Calculations on MnFe2PtN (space group P4/mmm) with r2SCAN yield a volume of the unit cell (5 atoms) of 59.00 Å³.